{"compound": "Ti4N5H", "space_group": "I4", "system": "(130) surface", "method": "RPBE", "adsorption energy of N by RPBE [eV]": 1.04}
{"compound": "trigonal yttrium germanide Y₂Ge", "space_group": "P31m, #157", "system": "As incorporated on the Ge sublattice (site 2 of 2), substitution level 1/9", "method": "MS-PBEl", "remark": "doubtful: it includes the strain energy of another functional's geometry", "substitution energy [eV]": -0.9}